DFT results

Calculations on YPdSn (Pnma) with r2SCAN+rVV10 yield a volume of the unit cell (Z = 4) of 261.4 Å³ and a volume per atom of 21.78 Å³.

Calculations on Si2Se3 (R-3m) with DFT (LDA) yield a volume of the conventional unit cell (hexagonal axes, 15 atoms) of 297.2 Å³.

Calculations on BaSrHfZrO6 (F-43m) with MACE-MPA-0 (machine-learned potential) yield a cell volume V (40 atoms) of 592.6 Å³.

With rVV10, we obtain for InGeS3 (C2/m) a volume of the unit cell of 469.7 Å³, a number of atoms in the cell of 20 and a volume per atom of 23.49 Å³.

With r2SCAN+rVV10, we obtain for C2H6S2 (P212121) a unit-cell volume of 443.5 Å³, a number of formula units Z of 4 and a volume per atom of 11.09 Å³.

With DFT (LDA), we obtain for VPtTe4 (P-3m1) a cell volume V (6 atoms) of 144.3 Å³ and a volume per atom of 24.04 Å³.

Calculations on Rb2Cd2AsBi (P4mm) with TPSSh yield a volume of the unit cell of 199.2 Å³ and a number of atoms in the cell of 6.

With DFT-PBE, we obtain for MnCoPd2 (Pmmm) a unit cell volume of 55.79 Å³ and a number of formula units Z of 1.

Calculations on KS3 (C2) with mBEEF yield a volume of the unit cell (Z = 4) of 515.1 Å³ and a volume per atom of 32.20 Å³.

With PBE+D3(BJ), we obtain for InSbTe3 (C2/m) a cell volume V (Z = 4) of 616.5 Å³.

Calculations on Sc2InGaO6 (R3) with DFT (r2SCAN) yield a cell volume V (hexagonal axes) of 343.0 Å³, a number of formula units Z of 3 and a volume per atom of 11.43 Å³.

With CHGNet 0.3.0 (machine-learned potential), we obtain for Ti3C2Si (P63/mmc) a conventional cell volume of 144.4 Å³ and a number of atoms in the cell of 12.

With r2SCAN0, we obtain for LiTaF6 (R-3) a conventional cell volume (hexagonal axes) of 320.4 Å³ and a number of formula units Z of 3.

With PET-OMat-S (machine-learned potential), we obtain for Y2Ag2In3 (C2/m) a unit-cell volume of 335.7 Å³ and a number of formula units Z of 2.

Calculations on RhNiCuAl (Pmmm) with DFT-PBEsol yield a conventional cell volume of 48.38 Å³, a number of atoms in the cell of 4 and a volume per atom of 12.09 Å³.

With hybrid DFT (HSE06), we obtain for NaBa3Ta2O9 (P-3m1) a unit-cell volume (Z = 1) of 219.1 Å³.

With DFT (r2SCAN), we obtain for GdScGe2O7 (C2) a unit cell volume of 291.5 Å³ and a number of atoms in the cell of 22.

Calculations on BaCa2Zn2Ga2 (R-3m) with DFT (r2SCAN) yield a cell volume V (hexagonal axes) of 563.2 Å³, a number of formula units Z of 3 and a volume per atom of 26.82 Å³.

With DFT (r2SCAN), we obtain for Ti9W11N20 (Pm) a cell volume V of 393.6 Å³, a number of atoms in the cell of 40 and a volume per atom of 9.840 Å³.

With MACE-MPA-0 (machine-learned potential), we obtain for CaLaCu (Cmcm) a unit cell volume of 374.5 Å³ and a number of formula units Z of 4.

With DFT (r2SCAN), we obtain for Hf4Zr2CN5 (Cm) a volume of the conventional unit cell (24 atoms) of 284.3 Å³.

With DFT (r2SCAN), we obtain for WMo14 (I4/m) a conventional cell volume (Z = 2) of 469.8 Å³.

With r2SCAN+rVV10, we obtain for rock-salt TmS a volume of the unit cell (8 atoms) of 156.2 Å³.

Calculations on MgCdZnS3 (P1) with DFT (r2SCAN) yield a unit cell volume of 268.9 Å³ and a number of atoms in the cell of 12.

With DFT (r2SCAN), we obtain for AgInTe2 (I-42d) a volume of the unit cell of 544.9 Å³, a number of formula units Z of 4 and a volume per atom of 34.06 Å³.

Calculations on Cu2ZnHfSe4 (I-4) with PBE0-1/3 yield a cell volume of 372.8 Å³ and a number of atoms in the cell of 16.

Calculations on AgSbBr4 (C2/c) with r2SCAN+rVV10 yield a unit-cell volume (Z = 4) of 727.0 Å³ and a volume per atom of 30.29 Å³.

With DFT (r2SCAN), we obtain for LaGa3O6 (P21/c) a cell volume of 905.6 Å³ and a number of formula units Z of 8.

With DFT-PBEsol, we obtain for KNaLiSb (R3m) a cell volume (hexagonal axes, Z = 3) of 385.1 Å³.

Calculations on Ba2AuAsF2 (P63/mmc) with hybrid DFT (HSE06) yield a cell volume V of 287.3 Å³ and a number of formula units Z of 2.

With DFT (r2SCAN), we obtain for LaPtSi2 (Cmcm) a volume of the unit cell of 314.2 Å³ and a number of formula units Z of 4.

Calculations on Cu2C4N2H4IBr (P1) with PET-MAD-S 1.6+D3(BJ) (machine-learned potential) yield a unit cell volume of 197.7 Å³ and a number of formula units Z of 1.